Simulation summary

HSE06 predicts that Ta<sub>2</sub>GaC MAX phase (remark: doubtful: it includes the strain energy of another functional's geometry) has a ΔE relative to R3m of -1.88 meV atom⁻¹.